With DFT-r2SCAN, we obtain for Zr$_4$CoN$_2$ (space group Cmcm) a relative change in magnetic moment per unit volumetric strain, (dM/M)/(dV/V) of 5.89 and a bulk modulus of 179 GPa.

Calculations on orthorhombic SiAs$_2$ with r²SCAN+rVV10 yield a stiffness coefficient c$_{11}$ of 29.6 GPa, a stiffness coefficient c$_{12}$ of 10.3 GPa, a stiffness coefficient c$_{13}$ of 19.3 GPa, a stiffness coefficient c$_{22}$ of 33.2 GPa, a stiffness coefficient c$_{23}$ of 12.3 GPa and a stiffness coefficient c$_{33}$ of 143 GPa.